Calculated properties

crystal	space group	theory	result
UZr2F11	Ibam	HSE06	sizes of the largest moments within atomic spheres (U) 2.55 μB
SrNb(BO3)2	P-1	HSE06	sizes of the largest moments within atomic spheres (Nb) 0.49 μB
Ba2BiPdO6	C2/m	HSE06	sizes of the largest moments within atomic spheres (Pd) 0.50 μB
Ni2Co3O8	P-1	HSE06	sizes of the largest moments within atomic spheres (Ni) 1.51 μB; sizes of the largest moments within atomic spheres (Co) 0.61 μB; sizes of the largest moments within atomic spheres (O) 0.40 μB
Rb3Ag2CeBr9	C2/m	HSE06	sizes of the largest moments within atomic spheres (Ce) 0.99 μB; sizes of the largest moments within atomic spheres (Br) 0.17 μB; sizes of the largest moments within atomic spheres (Ag) 0.16 μB
Sr2Cu2GaAlO7	Ima2	HSE06	sizes of the largest moments within atomic spheres (Cu) 0.69 μB
VO(OH)2	C2/c	HSE06	sizes of the largest moments within atomic spheres (V) 0.73 μB; sizes of the largest moments within atomic spheres (O) 0.10 μB
MgFeBr4	C2/m	HSE06	sizes of the largest moments within atomic spheres (Fe) 3.65 μB
BaNi3(P2O7)2	P2_1/c	HSE06	sizes of the largest moments within atomic spheres (Ni) 1.75 μB
CaNiCrO(PO4)2	Pnma	HSE06	sizes of the largest moments within atomic spheres (Ni) 1.74 μB; sizes of the largest moments within atomic spheres (Cr) 1.66 μB; sizes of the largest moments within atomic spheres (O) 0.24 μB
Rb3ZnF6	I4/m	HSE06	sizes of the largest moments within atomic spheres (Zn) 0.32 μB; sizes of the largest moments within atomic spheres (F) 0.17 μB
Cs2Co2PaO6	P2_1/m	HSE06	sizes of the largest moments within atomic spheres (Co) 2.79 μB; sizes of the largest moments within atomic spheres (O) 0.26 μB
CoSn2V3(PO4)6	P1	HSE06	sizes of the largest moments within atomic spheres (Co) 2.61 μB; sizes of the largest moments within atomic spheres (V) 0.79 μB
Cs3Hg2F9	P-3m1	HSE06	sizes of the largest moments within atomic spheres (Hg) 0.27 μB; sizes of the largest moments within atomic spheres (F) 0.23 μB
Co3Sb4O6F6	R3	HSE06	sizes of the largest moments within atomic spheres (Co) 2.64 μB
NiTi3Sb2(PO4)6	R3	HSE06	sizes of the largest moments within atomic spheres (Ni) 1.71 μB; sizes of the largest moments within atomic spheres (Ti) 0.75 μB
K2FeO4	Pnma	HSE06	sizes of the largest moments within atomic spheres (Fe) 1.46 μB
Ca3FeCl8	C222	HSE06	sizes of the largest moments within atomic spheres (Fe) 3.62 μB
Cs2LiHg3F12	R-3	HSE06	sizes of the largest moments within atomic spheres (Hg) 0.35 μB; sizes of the largest moments within atomic spheres (F) 0.18 μB
Sc2S	P6_3/mmc	HSE06	sizes of the largest moments within atomic spheres (Sc) 0.33 μB
Ba4Y2Cu5FeO14	Cmmm	HSE06	sizes of the largest moments within atomic spheres (Fe) 2.59 μB; sizes of the largest moments within atomic spheres (Cu) 0.68 μB
Ag(HF2)F3	P-1	HSE06	sizes of the largest moments within atomic spheres (Ag) 0.36 μB
NiGaCrO4	P4122	HSE06	sizes of the largest moments within atomic spheres (Cr) 2.45 μB; sizes of the largest moments within atomic spheres (Ni) 1.70 μB
PbCo2(HPO4)(PO4)(OH)·H2O	P2_1/m	HSE06	sizes of the largest moments within atomic spheres (Co) 2.64 μB
CaNi2(AsO4)2	R-3	HSE06	sizes of the largest moments within atomic spheres (Ni) 1.72 μB
Na3OsO5	P3121	HSE06	sizes of the largest moments within atomic spheres (Os) 0.37 μB
MnTaVO6	P-31c	HSE06	sizes of the largest moments within atomic spheres (Mn) 4.24 μB
Pd(O2)Cl2	P-1	HSE06	sizes of the largest moments within atomic spheres (O) 0.57 μB
Ba6IrSe2I3	C2/m	HSE06	sizes of the largest moments within atomic spheres (Ir) 0.15 μB
Rb5RuO4F2	Amm2	HSE06	sizes of the largest moments within atomic spheres (Ru) 0.47 μB
CsTlMn2Cl6	C2/c	HSE06	sizes of the largest moments within atomic spheres (Mn) 4.32 μB
YbUSi2O7	C2	HSE06	sizes of the largest moments within atomic spheres (U) 1.94 μB; sizes of the largest moments within atomic spheres (Yb) 0.32 μB